compound	space group	system	method	remark	result
Hf2MgO5	#63	(001) surface, 5.2 Å film	r2SCAN+rVV10	-	surface ionization energy 5.70 eV
Pb7Se3Te4	R-3m	+1.6% uniaxial strain along [0001], other dimensions held	HSE06	-	calculated band gap 0.97 eV
Y2CrO6	I-42m	-	r2SCAN+U	-	calculated band gap 2.62 eV
AlZn2AgTe4	#121	-	r2SCAN + SOC	-	undoped conductivity over relaxation time (a, 900 K) 0.00055 ×10¹⁸ per Ω m s; undoped conductivity over relaxation time (c, 900 K) 0.00054 ×10¹⁸ per Ω m s
GaPSe4	#20	-	r2SCAN+rVV10	-	electron density of states mass 1.1 m_e; effective density of conduction states at 300 K 2.9e+19 per cm³; distance to the next conduction band 0.14 eV; hole mass 0.64 m_e; hole density of states mass 0.60 m_e; effective density of valence states at 300 K 1.2e+19 per cm³
PbNiBiF	P4/nmm	+0.75% uniaxial strain along [001]	WC	doubtful: the k-mesh, or the interpolation on it, may be too coarse	density of states within about 0.2 eV of the Fermi level 0.620 states/eV per atom
ZnCdSe2	#115	holes	r2SCAN + SOC	-	highest power factor over relaxation time (with a coefficient of at least 100 microvolt per K, 300 K) 6.8 ×10¹⁰ W/(m K² s); highest power factor over relaxation time (with a coefficient of at least 100 microvolt per K, 600 K) 23 ×10¹⁰ W/(m K² s)
zincblende InP	#216	indium-site beryllium next to phosphorus-site carbon	HSE06	Be_In–C_P(+3) has rearranged away from the named sites; shallow levels aren't counted	highest stable charge 3 e
Ru3Nb	#194	-	HSE06	-	volume 14.3 Å³ per atom
RbTe2O6	#227	-	r2SCAN	-	interband ε2 (0.5 eV) 13; interband ε2 (0.75 eV) 13; interband ε2 (1 eV) 18; interband ε2 (1.25 eV) 8.2; interband ε2 (1.5 eV) 3.0; interband ε2 (2 eV) 0.64
VScO4	#63	-	r2SCAN	-	mean phonon frequency (Sc) 252 cm-1; mean phonon frequency (V) 420 cm-1; mean phonon frequency (O) 440 cm-1
Sc3RhC4	Immm	(001) surface, ending in Sc over 2 C	r2SCAN	-	tensile surface stress averaged over directions 2.1 N/m
BiSn3Rh4	#6	-	r2SCAN	-	elastic constant (C44) 43.2 GPa; elastic constant (C55) 76.6 GPa; elastic constant (C66) 94.9 GPa; elastic constant (C15) -1.2 GPa; elastic constant (C25) -1.4 GPa; elastic constant (C35) 0.1 GPa
ferroelastic Pb3P2O8	-	-	r2SCAN+rVV10	-	mean Bader charge (Pb) 1.51 e; mean Bader charge (P) 3.85 e; mean Bader charge (O) -1.53 e
Au2CaSr4O8	#139	-	r2SCAN	-	bulk over shear modulus 3.44; longitudinal sound speed 4.55 km/s; transverse sound speed 2.08 km/s; mean sound speed 2.35 km/s; Debye temperature 285 K; minimum lattice thermal conductivity 0.81 W/(m K)
rutile GeO2	-	oxygen-site fluorine next to a germanium monovacancy	HSE06	F_O–v_Ge(+2) can rearrange into a lower defect; the host may rearrange around F_O–v_Ge(+2); a lower state of F_O–v_Ge(+2) may be missing; F_O–v_Ge can rearrange into a lower defect; v_Ge(0) can rearrange into a lower defect; the host may rearrange around v_Ge(0); v_Ge can rearrange into a lower defect	binding energy (positive if they attract) (F_O(+1) + v_Ge(0) + h⁺ → F_O–v_Ge(+2)) 1.85 eV
Sr2CaV2O8	R-3m	-	r2SCAN	-	formation energy -3.09 eV per atom
cubic In2O3	-	oxygen-site carbon next to oxygen-site carbon	HSE06	C_O(+6) may not be converged; a level of C_O–C_O may be missing	binding energy (positive if they attract) (Fermi level at mid-gap) -0.85 eV
CoTaLa	#129	-	r2SCAN	-	resistivity times mean free path along worst axis 11.7 ×10⁻¹⁶ Ω m²
Li2CeCl6	P-31c	-	r2SCAN+rVV10 shifted to the HSE06 gap	-	refractive index at long wavelengths 1.86; electronic permittivity 3.45; refractive index at 589 nm 1.93; birefringence at long wavelengths 0.073; birefringence at 589 nm 0.090; Abbe number 13
InOF	Pmmn	-	HSE06	-	calculated layer band gap 3.98 eV
Cu4Zr3Si4	#71	-	r2SCAN	-	reflectance (450 nm) 45 %; reflectance (550 nm) 49 %; reflectance (633 nm) 50 %; reflectance (650 nm) 50 %
VZnAgO4	#82	hydrogen interstitial	r2SCAN with HSE06 band edges	-	zero phonon line (hole capture at charge 0) 2.70 eV; relaxation energy (hole capture at charge 0) 0.78 eV; mean phonon energy (hole capture at charge 0) 80 meV; lower bound on the Huang Rhys factor (hole capture at charge 0) 9.8; classical barrier to nonradiative capture (hole capture at charge 0) 1.18 eV; emission peak if radiative (hole capture at charge 0) 1.92 eV
SnZnAg	#139	-	r2SCAN	-	width of hyperbolic range 0.00 eV; mean interband ε2 from 800 to 2500 nm 50
zincblende GeSi	-	oxygen interstitial, in the growth that favours it most	r2SCAN with HSE06 band edges	further charges may be stable	formation energy with Fermi level in mid gap 2.30 eV
Sc2CuNaSe4	#63	-	r2SCAN	-	electrons per atom (filled shells, Cu 3d) 9.7; band centre from the valence band top (filled shells, Cu 3d) -2.33 eV; electrons per atom (filled shells, Sc 3d) 1.7; electrons per atom (filled shells, Se 4p) 4.9; band centre from the valence band top (filled shells, Se 4p) -3.05 eV
6H-PbI2	-	-	r2SCAN+rVV10	-	lowest optical phonon at the zone centre (negative if imaginary) 13.20 cm⁻¹
Sn3S2Se4	#164	-	HSE06+D3(BJ)	-	calculated band gap 1.41 eV
Heusler GaMnRu2	#225	-	MACE-MPA-0 (a learned potential that was trained on PBE), at its own relaxed structure and not DFT's	-	volume 13.7 Å³ per atom
In3Al2AgSe8	#81	-	PBEsol	-	longitudinal speed of sound in a polycrystal 3.290 km/s; transverse speed of sound in a polycrystal 1.794 km/s; elastic Debye temperature 200.7 K
Sc2MgRh4Al	P4/mmm	-	r2SCAN	-	field gradient Vzz (Al) -0.09 ×10²¹ V/m²; field gradient's asymmetry (Al) 0.00; quadrupole coupling size (Al) 0.321 MHz; highest NQR line (Al) 0.096 MHz
1L-SnS2/1L-GeI2	-	-	HSE06 with r2SCAN's spin-orbit shift	-	calculated lower sheet's gap 2.665 eV; calculated upper sheet's gap 2.457 eV